Simulation summary

Tl2Ga3P3S3 (Pm) / HSE06 / ρ 5.111 g/cc / nearest-neighbor distance averaged over all atoms 2.347 Å / lattice parameter a 5.646 Å / b 3.931 Å / c 11.81 Å / conventional unit cell angle β 90.55 deg
MnCu3Al2 (P4/mmm) / PBEsol (remark: not the ground state) / ρ 6.492 g/cc / nearest-neighbor distance averaged over all atoms 2.534 Å / lattice parameter a 2.935 Å / c 8.892 Å / average distance from the Cu site to its first coordination shell 2.683 Å
spinel Fe2GeO4 / r2SCAN+U / ρ 5.50 g/cc / energy above the convex hull of competing phases -43 meV/atom; vs experiment: density = 5.51 g/cm³ (spinel, X-ray density, natural brunogeierite)
Zn3Ge3N4 (P1) / r2SCAN / ρ 5.99 g/cc / energy above the convex hull of competing phases 77 meV/atom / cohesive energy of the solid 3.71 eV atom⁻¹ / electronic density of states at the Fermi level N(E_F) 0.06 per eV per atom
Ag2Mg(SeO3)2 (C2/m) / r2SCAN (remark: elastically unstable) / ρ 5.73 g/cc
Ba24(BO3)8P7F (Cm) / r2SCAN / ρ 4.61 g/cc / energy above the convex hull of competing phases 21 meV/atom / cohesive energy of the solid 5.52 eV atom⁻¹
Pt15Sc16VO56 (R-3m) / r2SCAN / ρ 7.98 g/cc / energy above the convex hull of competing phases 13 meV/atom / cohesive energy of the solid 5.77 eV atom⁻¹
LiNb2Ru3 (P-3m1) / r2SCAN / ρ 9.36 g/cc / energy above the convex hull of competing phases -16 meV/atom / cohesive energy of the solid 5.86 eV atom⁻¹ / electronic density of states at the Fermi level N(E_F) 0.24 per eV per atom
KBa4O4 (I4/m) / r2SCAN / ρ 4.90 g/cc / energy above the convex hull of competing phases 96 meV/atom / cohesive energy of the solid 4.62 eV atom⁻¹
PtOF2 (C2/m) / r2SCAN+rVV10 / ρ 8.56 g/cc / energy above the convex hull of competing phases 43 meV/atom / cohesive energy of the solid 3.81 eV atom⁻¹
Mn4Co3 (I4/mmm) / r2SCAN / ρ 7.90 g/cc / energy above the convex hull of competing phases 51 meV/atom / cohesive energy of the solid 4.02 eV atom⁻¹ / electronic density of states at the Fermi level N(E_F) 0.50 per eV per atom
MgTi4Co5 (R-3m), ISPIN = 1 / r2SCAN / ρ 6.58 g/cc / cohesive energy of the solid 4.61 eV atom⁻¹ / electronic density of states at the Fermi level N(E_F) 1.281 per eV per atom